First-principles data

compound; symmetry; system; method; remark; result
Y6As2Te3Se; #12; -; r2SCAN+rVV10; metallic, and in good metals electrons carry most of the heat; "K/G 1.64; vl 4.76 km s⁻¹; S-wave velocity VS 2.76 km s⁻¹; average sound speed v_avg 3.06 km s⁻¹; Debye temperature (ΘD) 306 K; minimum lattice thermal conductivity κ_min 0.64 W/(m K)"
La2BiS5; P-1; -; r2SCAN+rVV10; -; mean atomic volume 24.9 Å3/atom
La3IrAl3Sn2; #189; -; r²SCAN; -; "principal component of the electric field gradient at the lanthanum site -4.43 ×10²¹ V/m²; magnitude of CQ(La) 22.1 MHz; maximum lanthanum nuclear quadrupole resonance (NQR) frequency 4.73 MHz; principal component of the electric field gradient at the aluminum site -2.75 ×10²¹ V/m²; EFG asymmetry parameter η at the Al site 0.02"
NaTl2YCl6; #148; -; r2SCAN+rVV10 shifted to the HSE06 gap; -; "n∞ 1.86; high-frequency dielectric constant ε∞ 3.44; index of refraction n for 589 nm light 1.90; optical birefringence (λ → ∞) 0.028; birefringence Δn at 589 nm 0.030; νd 29"
BiGaO3; P21/c; -; r2SCAN shifted to the HSE06 gap; -; "n∞ 2.13; high-frequency dielectric constant ε∞ 4.54; index of refraction n for 589 nm light 2.20; optical birefringence (λ → ∞) 0.095; birefringence Δn at 589 nm 0.113; νd 23"
M-type lutetium tantalate; -; (001)-plane biaxial strain: -0.8%; r2SCAN+SOC; -; "elastic strain energy 1.280 meV atom⁻¹; mean in-plane normal stress in the tension-positive convention -2.200 GPa"
YNi9Zn2; #166; -; r²SCAN; -; "closest Ni–Ni contact distance 2.32 Å; shortest Ni–Zn distance 2.71 Å; shortest Y–Ni distance 2.75 Å"
Rb2CdPbTe4; #121; -; r²SCAN; -; "C13 7.57 GPa; C33 43.03 GPa; C44 6.83 GPa; longitudinal wave velocity of the polycrystalline aggregate 2.294 km s⁻¹"
Hf2NiAl8; #123; -; r²SCAN; -; "ħω_p (intraband, unscreened) 4.71 eV; lowest principal unscreened plasma frequency 3.33 eV; energy of the lowest-lying plasmon 16.91 eV; fraction of incident sunlight absorbed by an opaque specimen 38 %; T_lum (film thickness 10 nm) 24 %; hyperbolic bandwidth 0.00 eV"
LaNiAl4; #51; -; r²SCAN; -; lowest E_f (antisite pair) 1.53 eV
MnHf3S8; R-3m; -; r2SCAN+rVV10; -; "maximum atomic magnetic moment μ_max 3.07 Bohr magnetons; μ0M 0.00 T; ferromagnetic stabilization energy relative to the lowest competing magnetic order -11 meV per magnetic atom"
Sc5CuGa4; #123; -; r²SCAN; -; K0 86 GPa
SrAg2O2; #141; -; r²SCAN; -; "density 6.68 g/cm^3; energy above the convex hull of competing phases 49 meV atom⁻¹; cohesive energy 3.92 eV atom⁻¹"
CsSiF5; Imm2; -; HSE06; -; "computed minimum direct band gap 8.83 eV; computed band gap including spin-orbit coupling 8.83 eV"
YAu2Si2; I4/mmm; -; HSE06; without LO-TO splitting; ω_max(Γ) 494 cm-1
Al3BP3Sb; #25; -; LDA; -; N(E) within ~0.4 eV of EF 0.095 states/eV per atom